Calculated properties

When Mn2Zr (R-3m) is calculated with DFT (r2SCAN), the interband ε2 (3 eV) is 16 and the interband ε2 (5 eV) is 8.7.
When CdMg2S4Zn (I-42m) is calculated with hybrid DFT (HSE06), the calculated band gap is 3.4 eV.
We ran r2SCAN+rVV10 on Cu2C4N2H3SCl (P-1) and found that its field gradient Vzz (S) is 16.6 ×10²¹ V/m², its field gradient's asymmetry (S) is 0.27, its quadrupole coupling size (S) is 27.9 MHz, its highest NQR line (S) is 14.1 MHz, its field gradient Vzz (Cl) is 4.31 ×10²¹ V/m² and its field gradient's asymmetry (Cl) is 0.26.
When Cl8Cu2Pu (P-1) is calculated with r2SCAN+U+rVV10, the formation energy is -1.3 eV/atom.
When Bi2F8Fe (C2/m) is calculated with r2SCAN+U+rVV10, the electrons per atom (filled shells, Bi 6s) is 1.9, the band centre from the valence band top (filled shells, Bi 6s) is -9.12 eV, the electrons per atom (filled shells, Bi 6p) is 1.0, the band centre from the valence band top (filled shells, Bi 6p) is -6.01 eV, the electrons per atom (filled shells, Fe 3d) is 6.1 and the band centre from the valence band top (filled shells, Fe 3d) is -3.25 eV.
When Co3Ga3V2 (Immm) is calculated with DFT (r2SCAN), the calculated band gap is 0.0 eV.
We ran PET-OMat-S (machine-learned potential) on HgP2 (Pna21) (-0.75% uniaxial strain along [001]) and found that its volume is 24 Å³/atom.
We ran DFT (r2SCAN) on Fe4NbTi5 (P4/mmm) and found that its colour CIELAB (L*) is 81, its colour CIELAB (a*) is 0.00, its colour CIELAB (b*) is 0.00 and its colour CIELAB (C*) is 0.00.